AlTe (space group R-3m, rhombohedral), initialized in the R-3m phase by r2SCAN+D3(BJ) (remark: doubtful: two programs disagree under rev-vdW-DF2) → lattice thermal conductivity κL along c at 300 K 1.438 W/m·K